Calculations on LiPd2Be15 (space group P3m1) with r²SCAN yield a ρ_ph(300 K) along the best-conducting direction (r2SCAN, SOC-corrected where applicable) of 22.48 uOhm cm.